DFT results

Q: What does DFT-r2SCAN give for ordered Cd0.8Hg0.2Te in R3m, #160 (8 GPa) (remark: without LO-TO splitting)?
A: The top optical phonon is 189 cm⁻¹.

Task: estimate the r2SCAN+U+rVV10 shifted to the HSE06 gap result for KTlVCl4 in I4mm, #107.
Answer: onset of direct absorption at 1 per μm 4.00 eV, computed onset above band gap 0.18 eV, onset of direct absorption at 10 per μm 5.49 eV, direct absorption at 589 nm 0.00 per μm and efficiency of an ideal solar cell 0.5 μm thick by direct absorption 0.0 %

Task: estimate the r2SCAN+U+rVV10 result for RbCaFe2I8 in P1, #1.
Answer: mean Bader basin volume (Rb) 34.9 Å³, mean Bader basin volume (Ca) 14.6 Å³, mean Bader basin volume (Fe) 15.1 Å³ and mean Bader basin volume (I) 51.4 Å³

Task: estimate the DFT-PBEsol result for yttrium orthoaluminate in Imma, #74 (-1% strain applied along the [100] axis).
Answer: energy relative to the unstrained cell 1.084 meV/atom and uniaxial stress, positive in tension -3.468 GPa